{"formula": "ordered Na0.25Li0.75S", "sg": "C222", "xc": "PBEsol", "cell volume V [Å³]": 355.4, "number of atoms in the cell": 16}
{"formula": "Sr2MnO3", "sg": "C2/c", "xc": "PBE+U", "cell volume V [Å³]": 777.1, "number of atoms in the cell": 48}
{"formula": "chalcopyrite ZnGeP2", "sg": "I-42d", "xc": "PET-OMat-S (machine-learned potential)", "volume of the unit cell [Å³]": 327.7, "number of formula units Z": 4}
{"formula": "Lu3O4I", "sg": "Cmcm", "xc": "PBE", "volume of the conventional unit cell (32 atoms) [Å³]": 548.5}
{"formula": "Cs2Cu3SnF12", "sg": "P21/c", "xc": "r2SCAN", "unit cell volume (Z = 2) [Å³]": 589.7}
{"formula": "Th2Ge", "sg": "I4/mcm", "xc": "r2SCAN", "volume of the unit cell [Å³]": 335.6, "number of atoms in the cell": 12}
{"formula": "AlF3", "sg": "Pm-3m", "xc": "r2SCAN0", "cell volume V [Å³]": 45.60, "number of formula units Z": 1}
{"formula": "GeHfO3", "sg": "P21/m", "xc": "TPSS", "unit cell volume [Å³]": 134.6, "number of atoms in the cell": 10}
{"formula": "Mg3HgSe4", "sg": "Pm-3m", "xc": "r2SCAN", "unit cell volume (8 atoms) [Å³]": 172.1, "volume per atom [Å³]": 21.52}
{"formula": "CoHfO3", "sg": "R-3", "xc": "PET-OMat-S (machine-learned potential)", "unit cell volume (hexagonal axes, 30 atoms) [Å³]": 351.5, "volume per atom [Å³]": 11.72}
{"formula": "GdNi", "sg": "Cmcm", "xc": "PBE0", "cell volume [Å³]": 164.7, "number of formula units Z": 4, "volume per atom [Å³]": 20.59}
{"formula": "LaRh2Si2O", "sg": "I4/mmm", "xc": "PBEsol", "volume of the conventional unit cell (12 atoms) [Å³]": 188.7}
{"formula": "ordered Ge1.5Si1.5N4", "sg": "C2", "xc": "PBEsol", "cell volume [Å³]": 292.0, "number of atoms in the cell": 28}
{"formula": "C15 HfNi2", "xc": "r2SCAN", "volume of the unit cell [Å³]": 322.3, "number of formula units Z": 8}
{"formula": "MgWRh6", "sg": "Fm-3m", "xc": "r2SCAN", "unit-cell volume (32 atoms) [Å³]": 450.2}
{"formula": "LiGa3Al6SnAs10", "sg": "R3m", "xc": "r2SCAN", "unit cell volume (hexagonal axes, Z = 3) [Å³]": 1470}
{"formula": "ScCrC2", "sg": "P63/mmc", "xc": "r2SCAN", "unit cell volume (Z = 2) [Å³]": 83.20, "volume per atom [Å³]": 10.40}
{"formula": "Ni2GeSi", "sg": "Pmc21", "xc": "PBEsol", "unit-cell volume [Å³]": 100.0, "number of atoms in the cell": 8}
{"formula": "NbNF", "sg": "Cmmm", "xc": "PBEsol", "cell volume (Z = 4) [Å³]": 149.0}
{"formula": "InGaPSb", "sg": "P3m1", "xc": "PET-OMAD-S (machine-learned potential)", "cell volume V [Å³]": 107.4, "number of formula units Z": 1}
{"formula": "TiNb2AlC2", "sg": "P63/mmc", "xc": "LDA", "unit cell volume (Z = 2) [Å³]": 151.3, "volume per atom [Å³]": 12.61}
{"formula": "Ba5Ta2Nb2O15", "sg": "P3m1", "xc": "PBEsol", "unit cell volume (24 atoms) [Å³]": 338.1}
{"formula": "Ho5Tl2Sb2", "sg": "Cmce", "xc": "r2SCAN", "cell volume V [Å³]": 1004, "number of atoms in the cell": 36}
{"formula": "VCrRu2", "sg": "P4/mmm", "xc": "r2SCAN", "unit cell volume [Å³]": 53.54, "number of formula units Z": 1}
{"formula": "NiHf2S4", "sg": "P-3m1", "xc": "r2SCAN", "unit cell volume (14 atoms) [Å³]": 265.6}
{"formula": "La4Ni3PdZn2", "sg": "Cm", "xc": "PBEsol", "cell volume V [Å³]": 404.1, "number of atoms in the cell": 20}
{"formula": "GeSbTe3", "sg": "R-3", "xc": "SevenNet-l3i5+D3(BJ) (machine-learned potential)", "conventional cell volume (hexagonal axes, 30 atoms) [Å³]": 925.1}
{"formula": "LiBC", "sg": "P-6m2", "xc": "r2SCAN+rVV10", "unit-cell volume [Å³]": 22.86, "number of atoms in the cell": 3}
{"formula": "K2PdS2", "sg": "Immm", "xc": "r2SCAN", "conventional cell volume [Å³]": 241.3, "number of formula units Z": 2}
{"formula": "MoCrP2", "sg": "P-6m2", "xc": "r2SCAN", "unit cell volume [Å³]": 56.40, "number of formula units Z": 1}
{"formula": "Ba2NH3", "sg": "P3m1", "xc": "r2SCAN", "cell volume (6 atoms) [Å³]": 112.7, "volume per atom [Å³]": 18.78}
{"formula": "MgTaAu2", "sg": "P4/mmm", "xc": "LAK", "volume of the unit cell (4 atoms) [Å³]": 72.00}